Computed values

When gold [I4/mmm] is calculated with DFT (r2SCAN), the bulk resistivity times mean free path along the axis where the product is largest is 8.85 ×10⁻¹⁶ Ω m².
When Be₂MgS₂Se [Cc] is calculated with hybrid DFT (HSE06), the calculated minimum direct energy gap is 3.954 eV.
We ran DFT (r2SCAN) on the Sr_Hf-Sc_Hf complex in ordered Hf₀.₅Zr₀.₅O₂ [Pc] (compositionally ordered alloy) (remark: the host may rearrange around Sc_Hf–Sr_Hf(+1); the host may rearrange around Sr_Hf(+1)) and found that its Eb (Sc_Hf⁰ + Sr_Hf⁺ → (Sc_Hf-Sr_Hf)⁺, energy released on pairing) is 0.67 eV.
When the CdSe(112̄0) [P6₃mc]/BAs(110) [F4̄3m] heterointerface is calculated with r²SCAN+rVV10 with HSE06 band edges, the valence band discontinuity ΔEv (positive if higher in CdSe) is -1.10 eV and the conduction band discontinuity ΔEc (positive if higher in CdSe) is -1.39 eV.
When Cd₄Al₆MoO₁₆ (cadmium aluminum molybdenum oxide) [I4̄3m] is calculated with DFT (r2SCAN), the EFG tensor eigenvalue Vzz for Mo is 0.00 ×10²¹ V/m².
When wurtzite gallium arsenide (-1.5% isotropic strain within the (112̄0) plane) is calculated with Tersoff (force field), the lowest zone-center optical phonon frequency (negative if imaginary) is 97.22 1/cm.
We ran hybrid DFT (HSE06) on Ba₂InTiO₆ (barium indium titanium oxide) [Fm3̄m] and found that its calculated Eg (one spin channel) is 5.45 eV.
When a Ho₂O₁₄S₂Te₂Zn(0 0 1) slab [P1̄] (Ho-terminated, with O beneath) is calculated with DFT (r2SCAN), the outward relaxation of surface Ho atoms relative to the slab center is -0.54 Å.